| compound | symmetry | method | energy separation between the two highest valence bands [eV] |
|---|---|---|---|
| C17H16N4 | Pc, monoclinic | r²SCAN+rVV10 | 0.03 |
| Na2BeSnCl6 | R3, rhombohedral | r²SCAN+rVV10 | 1.24 |
| NaBiWO4(SeO4) | I-4, tetragonal | DFT-r2SCAN | 0.26 |
| Rb6CdBr8 | Fm-3m | r²SCAN+rVV10 | 0.00 |
| Ta2RhIrGe2 | Pm, monoclinic | DFT-r2SCAN | 0.00 |
| Ga2SnSe4 | Cccm, orthorhombic | r²SCAN+rVV10 | 0.48 |